amorphous Si55Y35Ta10 oxynitride with 10% N
functional: a learned potential
density (d): 4.029 g cm⁻³
atom density: 72.800 atoms/nm³
average cation coordination: 5.046

tetragonal AlHf4N4 (space group I4/m), pressure: 16 GPa
functional: GGA-PBEsol
lowest optical-branch frequency at the BZ center (negative for an imaginary mode): 146.7 cm⁻¹